Simulation summary

cubic sodium chlorate | r2SCAN | volumetric mass density: 2.53 g cm⁻³ | energy relative to the most stable decomposition products: 121 meV/atom | cohesive energy per atom: 2.91 eV/atom; vs expt.: density = 2.49 g/cm³ (single crystal, 293 K)